Hf-Au-Al compound Hf2AuAl in No. 139
functional: PET-OMat-S (machine-learned potential)
cell volume (Z = 2): 151.1 Å³
volume per atom: 18.89 Å³

AlAsIn3NP2 in No. 6
functional: SOGGA11
cell volume (Z = 1): 174.4 Å³
volume per atom: 21.80 Å³

scandium rhodium antimonide ScRh3Sb2 in No. 12
functional: r2SCAN meta-GGA
cell volume: 661.3 Å³
number of atoms in the cell: 36

tin silicide SnSi6 in No. 164
functional: r2SCAN meta-GGA
cell volume (Z = 11): 1642 Å³

ordered PbSe0.8Te0.2 in No. 160
functional: DFT-LDA
cell volume (hexagonal axes): 919.2 Å³
number of atoms in the cell: 30
volume per atom: 30.64 Å³

AcLaS2Se2Tl2 in No. 10
functional: DFT (PBEsol)
cell volume: 244.2 Å³
number of formula units Z: 1

Rb8SSeTe2 in No. 10
functional: HSE06 hybrid DFT
cell volume: 560.8 Å³
number of formula units Z: 1

Sc-Pd-Pt compound Sc2Pd3Pt in No. 166
functional: r2SCAN meta-GGA
cell volume (hexagonal axes, Z = 3): 309.4 Å³

CHfN4Ti4 in No. 160
functional: PET-OMat-S (machine-learned potential)
cell volume (hexagonal axes, Z = 3): 305.7 Å³

Cu2Al in Pnma
functional: DFT (PBEsol)
cell volume: 147.7 Å³
number of atoms in the cell: 12

yttrium lanthanum oxide Y3LaO6 in No. 148
functional: SevenNet-0 (machine-learned potential)
cell volume (hexagonal axes, 60 atoms): 971.2 Å³

sodium gadolinium osmium silicide NaGdOs3Si3 in No. 129
functional: r2SCAN meta-GGA
cell volume: 285.1 Å³
number of formula units Z: 2

potassium molybdenum sulfide K2MoS4 in No. 62
functional: r2SCAN+rVV10
cell volume: 764.1 Å³
number of atoms in the cell: 28
volume per atom: 27.29 Å³

ScTe in P63/mmc
functional: WC
cell volume (8 atoms): 195.0 Å³

Cd5STe4 in No. 160
functional: PET-OMat-S (machine-learned potential)
cell volume (hexagonal axes): 1026 Å³
number of formula units Z: 3

hafnium vanadium niobium nitride HfV2NbN4 in No. 187
functional: PET-OMAD-S (machine-learned potential)
cell volume (Z = 1): 76.99 Å³

GeMnO6Rh in No. 102
functional: r2SCAN+U
cell volume (Z = 2): 174.4 Å³

ZrNbN2 in Pmmn
functional: DFT (PBEsol)
cell volume (Z = 2): 88.42 Å³
volume per atom: 11.05 Å³

CoTa2F12·2H2O in No. 2
functional: r2SCAN+rVV10
cell volume (21 atoms): 239.6 Å³

La-Cu-In compound LaCuIn in No. 194
functional: SCAN+rVV10
remark: doubtful: it relaxed to a cell whose proportions differ from the given one's by over 8%
cell volume (6 atoms): 146.1 Å³
volume per atom: 24.34 Å³

strontium indium vanadium sulfide Sr2InVS6 in No. 25
functional: PET-OMat-S (machine-learned potential)
cell volume (10 atoms): 252.0 Å³

orthorhombic PtSi
functional: revTPSS
cell volume: 118.5 Å³
number of formula units Z: 4
volume per atom: 14.81 Å³

CNNbV in No. 160
functional: r2SCAN meta-GGA
cell volume (hexagonal axes, 12 atoms): 119.9 Å³

indium gallium yttrium nitride In4GaYN6 in No. 143
functional: DFT (PBEsol)
cell volume: 180.4 Å³
number of formula units Z: 1